r²SCAN+rVV10 run on (H3O)Br·H2O (P21/c, no. 14) finished: 2p orbital population per O atom (occupied states) = 5.0, VBM-referenced center of mass of the occupied O 2p partial DOS = -5.54 eV, 1s orbital population per H atom (occupied states) = 0.4, VBM-referenced center of mass of the occupied H 1s partial DOS = -8.05 eV, 4p orbital population per Br atom (occupied states) = 5.6, VBM-referenced center of mass of the occupied Br 4p partial DOS = -0.70 eV